Calculated properties

CrNi2Pt8 (C2/m) by DFT (r2SCAN) -> electric field gradient V_zz at Cr 1.06 ×10²¹ V/m², (V_xx − V_yy)/V_zz at the Cr site 0.38, size of the Cr NMR quadrupolar coupling C_Q 3.85 MHz, frequency of the uppermost Cr NQR line 1.97 MHz, electric field gradient V_zz at Ni 4.60 ×10²¹ V/m², (V_xx − V_yy)/V_zz at the Ni site 0.13
KBaHg6 (P-6m2) by DFT (r2SCAN) -> electric field gradient V_zz at K -0.27 ×10²¹ V/m², (V_xx − V_yy)/V_zz at the K site 0.00, size of the K NMR quadrupolar coupling C_Q 0.395 MHz, frequency of the uppermost K NQR line 0.198 MHz, electric field gradient V_zz at Ba -1.33 ×10²¹ V/m², (V_xx − V_yy)/V_zz at the Ba site 0.00
KCu2MnCl6 (C2/c) by r2SCAN+U+rVV10 -> electric field gradient V_zz at K -1.21 ×10²¹ V/m², (V_xx − V_yy)/V_zz at the K site 0.98, size of the K NMR quadrupolar coupling C_Q 1.77 MHz, frequency of the uppermost K NQR line 1.01 MHz, electric field gradient V_zz at Cu -5.86 ×10²¹ V/m², (V_xx − V_yy)/V_zz at the Cu site 0.76
RbZnI3 (Cmc2_1) by r2SCAN+rVV10 -> electric field gradient V_zz at Rb 1.58 ×10²¹ V/m², (V_xx − V_yy)/V_zz at the Rb site 0.06, size of the Rb NMR quadrupolar coupling C_Q 5.11 MHz, frequency of the uppermost Rb NQR line 2.55 MHz, electric field gradient V_zz at Zn -2.66 ×10²¹ V/m², (V_xx − V_yy)/V_zz at the Zn site 0.42
LaCoSi (P4/nmm) by r2SCAN+rVV10 -> electric field gradient V_zz at La 2.05 ×10²¹ V/m², (V_xx − V_yy)/V_zz at the La site 0.25, size of the La NMR quadrupolar coupling C_Q 10.2 MHz, frequency of the uppermost La NQR line 2.18 MHz, electric field gradient V_zz at Co -5.32 ×10²¹ V/m², (V_xx − V_yy)/V_zz at the Co site 0.61
ScFe4Al (F-43m) by DFT (r2SCAN) -> electric field gradient V_zz at Sc 0.00 ×10²¹ V/m², electric field gradient V_zz at Fe -7.98 ×10²¹ V/m², (V_xx − V_yy)/V_zz at the Fe site 0.00, electric field gradient V_zz at Al 0.00 ×10²¹ V/m²
Mg14MnAl (Amm2) by DFT (r2SCAN) -> electric field gradient V_zz at Mn -0.40 ×10²¹ V/m², (V_xx − V_yy)/V_zz at the Mn site 0.76, size of the Mn NMR quadrupolar coupling C_Q 3.19 MHz, frequency of the uppermost Mn NQR line 0.878 MHz, electric field gradient V_zz at Al -0.37 ×10²¹ V/m², (V_xx − V_yy)/V_zz at the Al site 0.35
ordered Sc3In0.5Ga0.5 (P4/mmm) by DFT (r2SCAN) -> electric field gradient V_zz at In 0.60 ×10²¹ V/m², (V_xx − V_yy)/V_zz at the In site 0.00, size of the In NMR quadrupolar coupling C_Q 11.2 MHz, frequency of the uppermost In NQR line 1.87 MHz, electric field gradient V_zz at Ga -0.48 ×10²¹ V/m², (V_xx − V_yy)/V_zz at the Ga site 0.00
Cs5AuPoO2 (P4/mmm) by r2SCAN+rVV10 -> electric field gradient V_zz at Po 3.17 ×10²¹ V/m², (V_xx − V_yy)/V_zz at the Po site 0.00, electric field gradient V_zz at O 11.0 ×10²¹ V/m², (V_xx − V_yy)/V_zz at the O site 0.00, size of the O NMR quadrupolar coupling C_Q 6.82 MHz, frequency of the uppermost O NQR line 2.04 MHz
MnRu2 (Cmcm) by DFT (r2SCAN) -> electric field gradient V_zz at Mn -0.51 ×10²¹ V/m², (V_xx − V_yy)/V_zz at the Mn site 0.85, size of the Mn NMR quadrupolar coupling C_Q 4.07 MHz, frequency of the uppermost Mn NQR line 1.10 MHz
BaCa2MoO6 (R-3) by DFT (r2SCAN) -> electric field gradient V_zz at Ba -19.4 ×10²¹ V/m², (V_xx − V_yy)/V_zz at the Ba site 0.00, size of the Ba NMR quadrupolar coupling C_Q 111 MHz, frequency of the uppermost Ba NQR line 55.4 MHz, electric field gradient V_zz at Ca 3.79 ×10²¹ V/m², (V_xx − V_yy)/V_zz at the Ca site 0.00
CaRh2O4 (Pnma) by DFT (r2SCAN) -> electric field gradient V_zz at Ca -0.96 ×10²¹ V/m², (V_xx − V_yy)/V_zz at the Ca site 0.16, size of the Ca NMR quadrupolar coupling C_Q 0.946 MHz, frequency of the uppermost Ca NQR line 0.202 MHz
YFe (P6_3/mmc) by r2SCAN+rVV10 -> electric field gradient V_zz at Y -0.35 ×10²¹ V/m², (V_xx − V_yy)/V_zz at the Y site 0.00
BaZn2SnBi (P4/nmm) by r2SCAN+rVV10 -> electric field gradient V_zz at Bi -53.7 ×10²¹ V/m², (V_xx − V_yy)/V_zz at the Bi site 0.00, size of the Bi NMR quadrupolar coupling C_Q 548 MHz, frequency of the uppermost Bi NQR line 91.3 MHz
CaPd2Al (P63/mmc) by DFT (r2SCAN) -> electric field gradient V_zz at Ca -2.83 ×10²¹ V/m², (V_xx − V_yy)/V_zz at the Ca site 0.00, size of the Ca NMR quadrupolar coupling C_Q 2.79 MHz, frequency of the uppermost Ca NQR line 0.598 MHz, electric field gradient V_zz at Pd 3.11 ×10²¹ V/m², (V_xx − V_yy)/V_zz at the Pd site 0.00
Sr3Pt4In4 (Immm) by DFT (r2SCAN) -> electric field gradient V_zz at In -7.38 ×10²¹ V/m², (V_xx − V_yy)/V_zz at the In site 0.45, size of the In NMR quadrupolar coupling C_Q 138 MHz, frequency of the uppermost In NQR line 22.6 MHz